First-principles data

Compound, Symmetry, Functional, Softest optical mode frequency at q = 0 (negative if unstable) [cm-1], Average linear thermal expansion coefficient at 300 K [10⁻⁶/K], Linear thermal expansion coefficient perpendicular to the c axis at 300 K [10⁻⁶/K], Linear expansion coefficient α∥c at 300 K [10⁻⁶/K], Heat-capacity-weighted average of the mode Grüneisen parameters at 300 K, Cp at 300 K [J/(mol K)]
ScVB4, P6/mmm, PET-OMAD-S (machine-learned potential), 275.6, 6.789, 5.413, 9.542, 1.460, 93.48